First-principles data

1. InGa7O12 (space group P-1), Hg on In's site: r²SCAN, against HSE06's band edges acceptor transition level relative to the valence band maximum 1.82 eV, min(ET − EV, EC − ET) for the deepest defect level 1.82 eV